monoclinic Be2Sn2SbP3 [C2, #5] by the Bethe-Salpeter equation for an X-ray absorption spectrum (on r2SCAN's bands) -> BSE absorption cross-section at the first Be K-edge peak 4.70 Mb
MgBe2As2 [P-3m1] by the Bethe-Salpeter equation for an X-ray absorption spectrum (on r2SCAN's bands) -> BSE absorption cross-section at the first Be K-edge peak 7.40 Mb